Computed values

monoclinic Rb2(H3PO4)(SeO4) (Pc, no. 7)
functional: r2SCAN
calculated energy gap: 5.13 eV

tetragonal KPdPS4 (P42/mnm, no. 136), evaluated at temperature T = 300 K
functional: r²SCAN+rVV10
phonon frequency below which 50% of the heat is carried: 78 1/cm
phonon frequency below which 90% of the heat is carried: 236 1/cm

monoclinic Pd3Au8 (C2/m, no. 12)
functional: r2SCAN
ΔHf: -0.10 eV/atom

LiInW2O8 (C2/c), at 300 K
functional: r2SCAN
median free path ℓ of the phonons that carry heat: 24 nm
v_median of heat-carrying phonons: 2.4 km s⁻¹
median lifetime of heat-carrying phonons: 9.3 ps

cubic Sr3MgO (Pm-3m, no. 221)
functional: PET-OMat-S (machine-learned potential)
polycrystalline longitudinal elastic wave velocity vl: 3.947 km s⁻¹
shear sound speed (polycrystalline): 2.092 km s⁻¹
Debye temperature from elastic wave velocities: 223.5 K

orthorhombic RhGeO4 (Cmmm, no. 65)
functional: HSE06
lowest zone-centre optic mode frequency (negative when imaginary): 149.3 1/cm

monoclinic Ca2GaSn (P21/m, no. 11)
functional: r2SCAN
mean ε2 over 800–2500 nm (interband only, no Drude term): 8.3

tetragonal PaBr4 (I41/amd, no. 141)
functional: r²SCAN+rVV10
compression modulus: 36 GPa

hexagonal ordered Sr0.5Ca0.5Au2 (P6/mmm, no. 191)
functional: r2SCAN
orbital-resolved DOS at EF for Sr 4d (eV⁻¹ per Sr atom): 0.32
orbital-resolved DOS at EF for Ca 3d (eV⁻¹ per Ca atom): 0.22
orbital-resolved DOS at EF for Au 5d (eV⁻¹ per Au atom): 0.043

In2SiF6 (Fmmm), (010) surface, ending in 2 F over In2SiF2
functional: r²SCAN+rVV10
surface energy per unit area: 0.28 J/m2

rhombohedral YAg3S3 (R-3, no. 148)
functional: r2SCAN
remark: without LO-TO splitting
maximum zone-center phonon frequency (no LO-TO splitting): 306 1/cm

triclinic C20H20N4O18Tb2 (P-1, no. 2)
functional: r²SCAN+rVV10
C 2p electron count per atom (filled states): 2.4
DOS-weighted average of E − E_VBM over occupied C 2p states: -5.36 eV
O 2p electron count per atom (filled states): 4.8
DOS-weighted average of E − E_VBM over occupied O 2p states: -3.90 eV

barium peroxide (110) covered by Ag2BaGeS4(100)
functional: r²SCAN+rVV10 with HSE06 band edges
hole barrier from Ag2BaGeS4 into BaO2: -0.333 eV
electron barrier from BaO2 into Ag2BaGeS4: -2.56 eV

rhombohedral Ta2Be17 (R-3m, no. 166)
functional: r2SCAN
DOS at EF with SOC: 0.19 per eV per atom
cohesive energy including spin-orbit coupling: 4.38 eV/atom

rhombohedral ZrAl3 (R-3m, no. 166)
functional: HSE06
calculated energy gap: 0.00 eV
lab value: ZrAl3 (tetragonal, I4/mmm): band gap 0 eV (a metal, no gap)

hexagonal Ta2Fe3Al (P63/mmc, no. 194)
functional: r2SCAN
free-carrier plasma energy without interband screening: 2.01 eV
unscreened plasma energy (minimum over polarisation directions): 1.89 eV
energy of the lowest plasmon mode: 20.32 eV
LSPR quality factor −ε′/ε″ (λ = 633 nm): 0.09
solar energy absorption of an opaque layer: 39 %
luminous transmittance of a 10 nm thick film: 19 %

cubic Ba2Rh (Fm-3m, no. 225)
functional: optPBE-vdW
V/N: 36.1 A^3/atom

orthorhombic BaGa2Te4 (Cccm, no. 66), evaluated at temperature T = 600 K
functional: r²SCAN+rVV10
median free path ℓ of the phonons that carry heat: 14 nm
v_median of heat-carrying phonons: 1.5 km s⁻¹
median lifetime of heat-carrying phonons: 8.6 ps

tetragonal Y2MgAu4Si3 (P-4m2, no. 115)
functional: HSE06
calculated energy gap: 0.00 eV

triclinic MgNiTi3SnO10 (P-1, no. 2)
functional: HSE06
remark: the magnetic order is undecided
net magnetization: 0.00 Bohr magnetons per atom

rhombohedral YAu2Zn (R-3m, no. 166)
functional: r2SCAN
orbital-resolved DOS at EF for Y 4d (eV⁻¹ per Y atom): 0.85
orbital-resolved DOS at EF for Au 5d (eV⁻¹ per Au atom): 0.062
orbital-resolved DOS at EF for Zn 3d (eV⁻¹ per Zn atom): 0.007

BaSr2(PO4)2 (R-3m)
functional: r2SCAN
G: 44 GPa
tensile modulus: 115 GPa

monoclinic CsEr5S8 (C2/m, no. 12)
functional: r²SCAN+rVV10
V/N: 26.0 A^3/atom

orthorhombic SrGa2Se2S2 (Cccm, no. 66)
functional: r²SCAN+rVV10 and r²SCAN
centre of the most intense infrared absorption band: 282 1/cm
highest infrared intensity among the vibrational modes: 540 km/mol
infrared intensity sum: 1860 km/mol
highest polar LO phonon frequency: 373 1/cm